Calculated properties

Crystal  Symmetry  Functional  Result
Ga2Se3  #166  vdW-DF-C09  unit cell volume (hexagonal axes) 325.6 Å³; number of atoms in the cell 15
AlGaMgS2SeTe  #1  PET-OMat-S+D3(BJ) (machine-learned potential)  unit cell volume 173.2 Å³; number of atoms in the cell 7
CoGe4Ni2Pd  #6  DFT-PBEsol  unit cell volume 109.6 Å³; number of atoms in the cell 8
AlCuNiTi  #99  DFT-PBE  unit cell volume 53.62 Å³; number of formula units Z 1